crystal  space group  method  result
Y2NS  R-3m  r²SCAN  E above hull 9 meV/atom; atomization energy per atom 6.10 eV/atom; Fermi-level density of states 0.31 per eV per atom; γ_bare 2.92 mJ/(mol K²); ρ 5.24 g cm⁻³
PdRhIrS4  Imma  r²SCAN  E above hull 49 meV/atom; atomization energy per atom 4.56 eV/atom; Fermi-level density of states 0.59 per eV per atom; γ_bare 9.80 mJ/(mol K²); ρ 7.20 g cm⁻³; ΔEf with SOC -0.494 eV/atom
AcMnOsGe2  I-4m2  r²SCAN  E above hull 27 meV/atom; atomization energy per atom 5.03 eV/atom; Fermi-level density of states 0.34 per eV per atom; γ_bare 4.00 mJ/(mol K²); ρ 10.26 g cm⁻³; ΔEf with SOC -0.500 eV/atom
CaNi4Si6  I-42m  r²SCAN  E above hull 143 meV/atom; atomization energy per atom 4.79 eV/atom; Fermi-level density of states 0.32 per eV per atom; γ_bare 8.2 mJ/(mol K²); ρ 4.77 g cm⁻³
AlAmO3  I4/mcm  r²SCAN  E above hull 20 meV/atom; atomization energy per atom 6.17 eV/atom; Fermi-level density of states 0.14 per eV per atom; γ_bare 1.60 mJ/(mol K²); ρ 10.01 g cm⁻³; ΔEf with SOC -3.313 eV/atom
ScCu4Zn  F-43m  r²SCAN  E above hull 0.0 meV/atom; atomization energy per atom 3.74 eV/atom; Fermi-level density of states 0.47 per eV per atom; γ_bare 6.72 mJ/(mol K²); ρ 7.47 g cm⁻³
GaHfTa2N2  P63/mmc  r²SCAN  E above hull 120 meV/atom; atomization energy per atom 6.86 eV/atom; Fermi-level density of states 0.40 per eV per atom; γ_bare 5.70 mJ/(mol K²); ρ 13.48 g cm⁻³; ΔEf with SOC -1.079 eV/atom
Y5Cu2Zn  I4/mcm  r²SCAN  E above hull 49 meV/atom; atomization energy per atom 3.91 eV/atom; Fermi-level density of states 1.15 per eV per atom; γ_bare 21.76 mJ/(mol K²); ρ 5.40 g cm⁻³
Sr3Pd2As3  Cmcm  r²SCAN+rVV10  E above hull 25 meV/atom; atomization energy per atom 4.10 eV/atom; Fermi-level density of states 0.27 per eV per atom; γ_bare 5.12 mJ/(mol K²); ρ 5.99 g cm⁻³
Ca3YAl8  R3m  r²SCAN  E above hull 8 meV/atom; atomization energy per atom 3.67 eV/atom; Fermi-level density of states 0.41 per eV per atom; γ_bare 11.5 mJ/(mol K²); ρ 2.82 g cm⁻³
Zr2Ru5GaSi2  P4/mbm  r²SCAN  E above hull 0.0 meV/atom; atomization energy per atom 6.24 eV/atom; Fermi-level density of states 0.34 per eV per atom; γ_bare 8.0 mJ/(mol K²); ρ 9.01 g cm⁻³
MgMoPt2  P4/mmm  r²SCAN  E above hull 65 meV/atom; atomization energy per atom 5.24 eV/atom; Fermi-level density of states 0.51 per eV per atom; γ_bare 4.84 mJ/(mol K²); ρ 13.82 g cm⁻³; ΔEf with SOC -0.550 eV/atom